DFT results

Compound & Space group & Theory & States at Fermi level with spin-orbit coupling [per eV per atom] \\
\hline
Au2TiAl intermetallic & P4/mmm & DFT-r2SCAN & 0.47 \\